{"formula": "CaNi5Sn3", "sg": "Cmcm", "xc": "DFT (r2SCAN)", "volume of the conventional unit cell [Å³]": 617.8, "number of formula units Z": 4}